First-principles data

- Y4Al5Si2 (P2/m): DFT-r2SCAN cell volume V 237.4 Å³, number of atoms in the cell 11, volume per atom 21.58 Å³
- PdH (Fm-3m): DFT-PBE unit-cell volume (8 atoms) 70.56 Å³